formula, space group, theory, remark, result
Sm(OH)2F, P21/m, r2SCAN, 4f levels left out, ΔE_hull 0.0 meV/atom; calculated density 5.50 g/cm^3
MgCo2Cl6, C2/m, r2SCAN+U+rVV10, -, ΔE_hull 77 meV/atom; calculated density 2.76 g/cm^3
Sr2O(OH)2, P-3m1, r2SCAN+rVV10, -, ΔE_hull 47 meV/atom; cohesive energy 4.70 eV atom⁻¹; calculated density 3.75 g/cm^3
Na4PaU3S8, R-3m, r2SCAN, -, ΔE_hull 17 meV/atom; cohesive energy 4.91 eV atom⁻¹; calculated density 5.74 g/cm^3; formation energy per atom including spin-orbit coupling -1.730 eV atom⁻¹
Sr2NpPuO6, P21/c, r2SCAN+U, -, ΔE_hull 21 meV/atom; calculated density 7.89 g/cm^3
Ca3Ge2P4, P21/c, r2SCAN, -, ΔE_hull 0.0 meV/atom; cohesive energy 4.00 eV atom⁻¹; calculated density 3.17 g/cm^3
ZrWO4, I41/amd, r2SCAN+U, -, ΔE_hull 42 meV/atom; calculated density 8.87 g/cm^3
ThTa4O12, I4/mmm, r2SCAN, -, ΔE_hull 57 meV/atom; cohesive energy 7.47 eV atom⁻¹; calculated density 7.96 g/cm^3; formation energy per atom including spin-orbit coupling -3.235 eV atom⁻¹